First-principles data

SCAN+rVV10 predicts that AgCaAs [P63mc, #186] (in the unit cell of CaAgSb) has a calculated band-gap energy of 0.00 eV.

r2SCAN gives ordered Zr0.5Ti0.5Co [P4/mmm, #123] a Vzz(Zr) of -2.52 ×10²¹ V/m², an asymmetry parameter η of the Zr EFG tensor of 0.00, a Zr NQCC (absolute value) of 10.7 MHz, a highest zero-field quadrupole resonance frequency of the Zr nuclei of 3.22 MHz, a Vzz(Ti) of 0.51 ×10²¹ V/m² and an asymmetry parameter η of the Ti EFG tensor of 0.00.

r2SCAN+U predicts that the (11-1) surface plane of CrBaF6 [C2/m, #12] (2 F termination above BaCrF2) has a calculated surface band gap of 0.84 eV.

r2SCAN predicts that NaCs2C6N9 [P63/m, #176] has an energy above hull (E_hull) of 118 meV atom⁻¹, a cohesive energy of 5.20 eV/atom and a density of 2.58 g/cc.

r2SCAN predicts that the (001) surface plane of Ni8LaSr2CsP8 [P4mm, #99] (NSP calculation) has a surface energy per unit area of 0.36 J m-2.

SevenNet-0 (machine-learned potential) gives ordered Sn0.25Si0.375Ge0.375 [Pm, #6] ([001] axis strained by +2%, remaining dimensions unchanged) (remark: without LO-TO splitting) a highest Γ-point phonon frequency of 335 cm-1.

r2SCAN+rVV10 with HSE06 band edges gives a Se interstitial (Se_{i}) in In2Se2S [I41md, #109] (remark: further charges may be stable) a (0/2+) level relative to the valence band maximum of 0.22 eV, a (0/2+) level's depth below the conduction band minimum of 2.13 eV, a (2-/0) level relative to the valence band maximum of 1.82 eV and a (2-/0) level's depth below the conduction band minimum of 0.53 eV.

r2SCAN gives Zn5Au6Cu [Cmmm, #65] an elastic constant C44 of 53.9 GPa, an elastic constant C55 of 56.2 GPa and an elastic constant C66 of 3.1 GPa.

PBEsol predicts that L12 Ni3Mn [Pm-3m, #221] has a λep (minority spin) of 0.20 and a minority-spin transport electron-phonon coupling constant of 0.23.

PBEsol+U gives Nb3O5 [Cc, #9] an elastic constant C46 of -24.6 GPa.

r2SCAN+rVV10 predicts that Na3Mg2SbO6 [C2/m] has a ΔHf of -2.30 eV/atom.

HSE06 predicts that an O vacancy defect (v_{O}) in non-crystalline O0.6Zn0.2Sn0.2 (site-averaged) (remark: this method failed its lab check; a learned potential made the glass; often metastable) has a (+/2+) level relative to the valence band maximum of 2.57 eV and a (+/2+) level's depth below the conduction band minimum of -0.05 eV.